Simulation summary

| formula | space group | system | functional | net magnetic moment change Δμ [μ_B] |
|---|---|---|---|---|
| cubic strontium fluoride | Fm-3m | neutral strontium vacancy (V_Sr), Sr-rich limit | DFT-r2SCAN | 0.0 |